Simulation summary

With r2SCAN+rVV10, we obtain for monoclinic ordered GeTe0.75Se0.25 (P2/c) a density of 6.04 g/cm^3.
With DFT-r2SCAN, we obtain for orthorhombic CuLa2 (Cmcm) a density of 6.63 g/cm^3.